Simulation summary

the zinc gallium tin arsenide ZnGa2SnAs4 in I-42m was studied in PET-MAD-S 1.6 (machine-learned potential), where its unit cell volume (Z = 2) equals 384.9 Å³.
the sodium copper vanadium telluride NaCu2VTe4 in P-42m was studied in HSE06 hybrid DFT, where its unit cell volume equals 269.2 Å³, its number of atoms in the cell equals 8 and its volume per atom equals 33.65 Å³.
ordered Ga0.5Al0.5As0.5Sb0.5 in R3m was studied in WC, where its unit cell volume (hexagonal axes) equals 311.8 Å³ and its number of atoms in the cell equals 12.
ordered Sn0.125Si0.875 in R3 was studied in PET-OMAD-S (machine-learned potential), where its unit cell volume (hexagonal axes, 24 atoms) equals 459.5 Å³.
Within r²SCAN+rVV10, the zinc cobalt selenide ZnCoSe2 in I-42d is found to have a unit cell volume of 346.9 Å³ and a number of atoms in the cell of 16.
Within OFR2, the nickel zinc germanide Ni2ZnGe in Fm-3m is found to have a unit cell volume (16 atoms) of 186.9 Å³.
Within rev-vdW-DF2, WNbP2Br2 in P-6m2 is found to have a unit cell volume (Z = 1) of 116.1 Å³.
Ga7PAs6 in R3m was studied in PET-OMat-S (machine-learned potential), where its unit cell volume (hexagonal axes) equals 982.0 Å³, its number of formula units Z equals 3 and its volume per atom equals 23.38 Å³.
Within r2SCAN meta-GGA, NiAs-type AlAs in P63/mmc is found to have a unit cell volume of 72.27 Å³ and a number of atoms in the cell of 4.
Within HSE06 hybrid DFT, Cs2Rb2KCuP2 in R-3m is found to have a unit cell volume (hexagonal axes) of 826.9 Å³ and a number of atoms in the cell of 24.
ZnMoTeO6 in P2_12_12 was studied in r²SCAN+rVV10, where its unit cell volume equals 231.8 Å³ and its number of formula units Z equals 2.
the tantalum carbide Ta2C3 in Pnma was studied in PET-OMAD-S (machine-learned potential), where its unit cell volume (Z = 4) equals 212.8 Å³.
InGa3As3Bi in Cm was studied in DFT (PBEsol), where its unit cell volume (Z = 2) equals 417.8 Å³.
Hg4Ti6Ta4O25 in P-1 was studied in r²SCANh, where its unit cell volume (78 atoms) equals 980.5 Å³.
CdSnTe2 in P4/mmm was studied in r2SCAN meta-GGA, where its unit cell volume (4 atoms) equals 120.0 Å³ and its volume per atom equals 30.00 Å³.
intermetallic ThHg2 in P6_3/mmc was studied in PET-OMat-S (machine-learned potential), where its unit cell volume (6 atoms) equals 156.9 Å³.
Within r²SCAN+rVV10, LaDyO3 in Pnma is found to have a unit cell volume of 302.6 Å³ and a number of formula units Z of 4.
the potassium aluminum sulfide KAlS2 in I-4m2 was studied in DFT (PBEsol), where its unit cell volume (8 atoms) equals 177.0 Å³.
InI in Cmcm was studied in r2SCAN meta-GGA, where its unit cell volume (Z = 4) equals 303.1 Å³ and its volume per atom equals 37.89 Å³.
Within DFT (PBE), the nickel titanium sulfide NiTi2S4 in C2/m is found to have a unit cell volume (14 atoms) of 225.5 Å³ and a volume per atom of 16.11 Å³.
Within revTPSS, intermetallic LaRhCu in Pnma is found to have a unit cell volume of 228.4 Å³ and a number of formula units Z of 4.
SeAsPO6F2 in P3 was studied in DFT-LDA, where its unit cell volume (11 atoms) equals 140.6 Å³.
cubic perovskite barium titanate was studied in r2SCAN meta-GGA, where its unit cell volume (Z = 1) equals 63.71 Å³.
Cd4Se3Te in Pmm2 was studied in Stillinger-Weber (force field), where its unit cell volume equals 233.3 Å³ and its number of formula units Z equals 1.
Within r²SCAN+rVV10, the yttrium copper antimonide Y2CuSb4 in C2/m is found to have a unit cell volume of 690.8 Å³, a number of formula units Z of 4 and a volume per atom of 24.67 Å³.
Ag2GaBO4 in I-4 was studied in PBEsol+D3, where its unit cell volume (16 atoms) equals 177.4 Å³.
Within PET-OMat-S (machine-learned potential), intermetallic Zr2Co2Ni in Immm is found to have a unit cell volume of 151.3 Å³, a number of atoms in the cell of 10 and a volume per atom of 15.13 Å³.
intermetallic HfTa3Ni3Al5 in Cm was studied in r2SCAN meta-GGA, where its unit cell volume (24 atoms) equals 348.5 Å³ and its volume per atom equals 14.52 Å³.
Within PET-OMat-S (machine-learned potential), W10CuAg in Immm is found to have a unit cell volume (Z = 2) of 385.2 Å³.
Within DFT (PBEsol), U4B3C5 in Pmm2 is found to have a unit cell volume (12 atoms) of 135.3 Å³ and a volume per atom of 11.27 Å³.
Within PBE+D3(BJ), gallium arsenide (GaAs) is found to have a unit cell volume of 185.3 Å³ and a number of formula units Z of 4.
tantalum arsenide (TaAs) in Cmcm was studied in SevenNet-0 (machine-learned potential), where its unit cell volume (24 atoms) equals 415.2 Å³.